{"compound": "NaBaScGe2O7", "space_group": "P-1", "method": "r2SCAN meta-GGA", "unit cell volume [Å³]": 342.7, "number of formula units Z": 2}
{"compound": "NbWCo6", "space_group": "P-6m2", "method": "r2SCAN meta-GGA", "unit cell volume [Å³]": 91.37, "number of atoms in the cell": 8, "volume per atom [Å³]": 11.42}
{"compound": "calcium lithium arsenide (CaLi2As2)", "space_group": "No. 164", "method": "r2SCAN meta-GGA", "unit cell volume (5 atoms) [Å³]": 105.9}
{"compound": "Ba2AlTaO6", "space_group": "P4/mmm", "method": "DFT (PBE)", "unit cell volume (10 atoms) [Å³]": 132.6, "volume per atom [Å³]": 13.26}
{"compound": "SrNd2Os3Si9", "space_group": "Cm", "method": "r2SCAN meta-GGA", "unit cell volume [Å³]": 541.8, "number of formula units Z": 2}
{"compound": "calcium platinum phosphide (CaPtP)", "space_group": "No. 198", "method": "r2SCAN meta-GGA", "unit cell volume [Å³]": 241.3, "number of formula units Z": 4}
{"compound": "AsIn4NP2", "space_group": "No. 115", "method": "PET-OMat-S (machine-learned potential)", "unit cell volume (8 atoms) [Å³]": 193.0}
{"compound": "intermetallic Pd2Co3Ni2", "space_group": "No. 160", "method": "MACE-MPA-0 (machine-learned potential)", "unit cell volume (hexagonal axes) [Å³]": 261.6, "number of atoms in the cell": 21}
{"compound": "lanthanum cerium platinum antimonide (LaCePt2Sb2)", "space_group": "No. 156", "method": "r²SCAN+rVV10", "unit cell volume [Å³]": 148.4, "number of formula units Z": 1}
{"compound": "CdHgCa2S4", "space_group": "P3m1", "method": "r2SCAN meta-GGA", "unit cell volume [Å³]": 226.5, "number of formula units Z": 1}
{"compound": "copper hafnium iodide (Cu2HfI6)", "space_group": "No. 14", "method": "r²SCAN+rVV10", "unit cell volume [Å³]": 631.1, "number of atoms in the cell": 18}
{"compound": "BInSi", "space_group": "No. 194", "method": "PET-OMAD-S (machine-learned potential)", "unit cell volume [Å³]": 102.4, "number of formula units Z": 2}